Calculated properties

PET-MAD, harmonic, at constant volume, on a structure that the potential relaxed and DFT didn't predicts that monoclinic La₂P₄Zn₃ in P2₁/m has a MLIP harmonic CV(298 K) of 208.8 J/(mol K). PBEsol+DMFT gives rock-salt NV in Fm-3m (at 4 GPa) an electronic specific heat coefficient of 5.794 mJ/(mol K²). In the lab, NV (B1, Fm-3m) at ambient pressure shows a Sommerfeld coefficient of 8.6 mJ/(mol K²) (low-temperature specific heat).